Computed values

zincblende tin monocarbide (F4̄3m) by MACE-MPA-0 (machine-learned potential) -> unit cell volume (8 atoms) 128.6 Å³
GeF2 (P41212) by SevenNet-0 (machine-learned potential) -> unit cell volume (Z = 4) 206.6 Å³
V₃Si₂O₈ (Cmce) by HSE06 -> unit cell volume (Z = 4) 523.1 Å³
NbCs₂Cl₄I₂ (I4/mmm) by PBEsol -> unit cell volume 606.3 Å³, number of atoms in the cell 18, volume per atom 33.68 Å³
Sr (Im-3m) by PET-OMAD-S (machine-learned potential) -> unit cell volume 102.1 Å³, number of atoms in the cell 2
Pd₃Ti₃SiGe₂ (P6̄2m) by PBEsol -> unit cell volume 134.5 Å³, number of atoms in the cell 9
Ni₂TeCS₂ (P2₁) by PBE -> unit cell volume (12 atoms) 190.6 Å³
ZnSnTe₂ (R3m) by rev-vdW-DF2 -> unit cell volume (hexagonal axes, Z = 3) 397.9 Å³
Hg₃ZnCu₂B₂Se₈ (C2) by PBEsol -> unit cell volume (32 atoms) 678.5 Å³
C8H4N2 (P21/c) by r2SCAN+D3(BJ) -> unit cell volume (28 atoms) 306.7 Å³
Al₂Ca₅Sb₆ (Pbam) by r2SCAN+rVV10 -> unit cell volume (Z = 2) 751.7 Å³, volume per atom 28.91 Å³
Cu₇Pt₂Co₃ (P2/m) by MACE-MPA-0 (machine-learned potential) -> unit cell volume (Z = 1) 149.4 Å³, volume per atom 12.45 Å³
Mo₃Nb (Fm3̄m) by r²SCAN -> unit cell volume (16 atoms) 257.9 Å³
MnTe2S6 (C2/m) by r2SCAN+rVV10 -> unit cell volume (Z = 2) 413.3 Å³
V₄P₂O (P6̄m2) by PBEsol -> unit cell volume 88.60 Å³, number of formula units Z 1
PdOsSc₂ (P4/mmm) by PBEsol -> unit cell volume (Z = 1) 66.55 Å³